HgCd4O5 (I4/m) / HSE06 / computed band-gap energy 0.00 eV
Fr6H2BrCl3 (Cm), -1.5% biaxial strain in the (100) plane / r²SCAN / lowest zone-center optical phonon frequency (negative if imaginary) 20.09 cm-1 / one-third of the trace of the high-frequency dielectric tensor 2.642 / mean long-wavelength refractive index 1.625